| formula | space group | method | spectral reflectance R(λ) at 450 nm [%] | spectral reflectance R(λ) at 550 nm [%] | spectral reflectance R(λ) at 633 nm [%] | spectral reflectance R(λ) at 650 nm [%] |
|---|---|---|---|---|---|---|
| Ca2Cu4In3 | Cmce | r2SCAN meta-GGA | 55 | 67 | 71 | 71 |
| Ca3Au4Ga4 | Immm | r2SCAN meta-GGA | 50 | 56 | 60 | 61 |